Computed values

r²SCAN run on Mg2SeS (R-3m), at 300 K finished: phonon frequency below which 50% of the heat is carried = 86 cm^-1, phonon frequency below which 90% of the heat is carried = 218 cm^-1
PBE0 run on HfO2 (Pca21), Si on Hf's site finished: (+1/0) donor level above the valence band = 1.36 eV, (0/-1) acceptor level above the valence band = 5.35 eV, (-1/-2) double acceptor level above the valence band = 5.46 eV
r2SCAN+rVV10 run on KCuS (Cmcm) finished: density = 2.82 g/cc, cohesive energy per atom = 3.56 eV atom⁻¹
r²SCAN run on CrMn5 (Cmmm) finished: magnetisation μ_0M = 0.046 T, spin polarization at the Fermi level = 16 %
r²SCAN run on BiSc3S6 (P21/m), (100) face, outermost layer S, subsurface Sc and S and, on the other side, outermost layer S, subsurface Sc, S and S finished: average surface formation energy = 0.55 J/m^2, unoccupied surface-state position below the conduction band edge = 0.21 eV, directionally averaged mean tensile surface stress f = 0.0 N/m
r²SCAN run on Ta2GeC (R3m) finished: CIE 1976 lightness = 76, redness (a*) = 3, CIELAB b* = 3, CIE 1976 a,b chroma = 4
PET-OMAD-S (machine-learned potential) run on SrMg2InSn (I4mm) finished: compression modulus = 38 GPa
r2SCAN with HSE06 band edges run on Cd4ZnS5 (R3m), cadmium-on-zinc antisite (Cd_Zn), in the growth that favours it most (remark: Its formation energy is below zero at every Fermi level, so either the crystal takes up this defect in bulk, or a competing phase that would limit it isn't listed) finished: formation energy (charge +2, Fermi level at VBM) = 0.32 eV, formation energy (charge 0, Fermi level at VBM) = -0.29 eV
r²SCAN run on ScAg4 (I4/m) finished: Sc 3d electron count per atom (filled states) = 1.9, Sc 3d-band center vs. E_F (occupied states) = -2.08 eV, Ag 4d electron count per atom (filled states) = 9.8, Ag 4d-band center vs. E_F (occupied states) = -5.07 eV
r2SCAN+D3(BJ) run on MgAu2F8 (C2/m), -4.5% biaxial strain in the (001) plane finished: longest Au–X distance (X = first-shell neighbor) = 1.932 Å, lattice strain Δd/d_0 of the (001) planes = 2.795 %
r2SCAN + SOC run on Ba3BiP (Pnma) finished: bandgap (r2SCAN, SOC included) = 0.96 eV
HSE06+D3(BJ) run on Sc2AsPSe8 (P1), on the lattice of Au2AsPSe8 finished: theoretical minimum direct band gap = 0.759 eV